Calculated properties

Ga1 Si5 Sr4 Zn2 (P$\bar{6}$m2, No. 187); r2SCAN; R at λ = 450 nm 40 %; R at λ = 550 nm 33 %; R at λ = 633 nm 35 %; R at λ = 650 nm 35 %
Si5 V6 (Ibam, No. 72); r2SCAN + spin-orbit coupling; μ₀M_spin 0.11 T
Ga9 La11 Pd4 (Cmmm, No. 65); r2SCAN; average Bader charge of La 1.25 e; average Bader charge of Pd -1.21 e; average Bader charge of Ga -0.99 e
Ge2 Rh1 (C2/m, No. 12); r2SCAN; elastic shear modulus 70.7 GPa; modulus of elasticity in tension 182 GPa; Poisson's ratio 0.28; D$_{calc}$ 8.48 g/cm³; bulk modulus under hydrostatic loading 138 GPa; A$_U$ 0.68